Calculated properties

crystal & space group & system & theory & r²SCAN adsorption energy of CO [eV] \\
\hline
GdPt3 & Pm-3m & (111) surface & r²SCAN & -2.148 \\